Simulation summary

PtSn$_2$TiSe$_8$ in Cm | r²SCAN+rVV10 | unit cell volume (Z = 2) 577.7 Å³ | volume per atom 24.07 Å³
Y$_4$Sb$_2$PBi in P4/mmm | DFT (r2SCAN) | unit cell volume (Z = 1) 229.4 Å³
SnAgLi$_2$ in F-43m | DFT (r2SCAN) | unit cell volume (16 atoms) 280.0 Å³
AuLaSrSi$_3$ in Fmmm | DFT (r2SCAN) | unit cell volume 1098 Å³ | number of atoms in the cell 48
VO2 in Pnma | PET-OMat-S (machine-learned potential) (remark: doubtful: it relaxed to a cell whose proportions differ from the given one's by over 8%) | unit cell volume (Z = 4) 197.6 Å³
InSrGeH in P3m1 | DFT (PBEsol) | unit cell volume (4 atoms) 83.84 Å³ | volume per atom 20.96 Å³
Y4SiO8 in C2/m | SevenNet-0 (machine-learned potential) | unit cell volume 365.9 Å³ | number of formula units Z 2
SbBN2 in R3m | DFT (r2SCAN) | unit cell volume (hexagonal axes) 127.7 Å³ | number of atoms in the cell 12
FeCuSe$_2$ in R3m | r²SCAN+rVV10 | unit cell volume (hexagonal axes, 12 atoms) 247.3 Å³
CaCuSe$_2$O$_6$ in C2/c | r²SCAN+U | unit cell volume 567.6 Å³ | number of atoms in the cell 40
VNbTa$_2$Ti$_2$Si$_{12}$ in C2 | DFT (r2SCAN) | unit cell volume (Z = 2) 504.1 Å³ | volume per atom 14.00 Å³
ordered Sn$_{0.2}$Si$_{0.4}$Ge$_{0.4}$ in Cm | MACE-MPA-0 (machine-learned potential) | unit cell volume (20 atoms) 480.7 Å³ | volume per atom 24.04 Å³